1. melt-quenched amorphous Ta₀.₈₅Si₀.₁₅Ox: r2SCAN with HSE06's shift (remark: a learned potential made the glass) calculated Tauc gap 4.702 eV, refractive index at 633 nm 2.034
2. LaCo₄Sb₁₂ (Im3̄): r2SCAN formation energy -0.23 eV/atom